* ScHfSn4 (Amm2): r2SCAN meta-GGA C44 46.4 GPa, C55 51.4 GPa, C66 71.9 GPa